Computed values

Sr2HfNiO6 (P4/mmm), -2.25% biaxial strain in the (110) plane, other dimensions held; DFT-r2SCAN (remark: doubtful: the average over energy may be far from the value at the Fermi level itself, and can even change the other way); density of electronic states g(E) within roughly 0.2 eV on either side of the Fermi level 0.407 states/eV per atom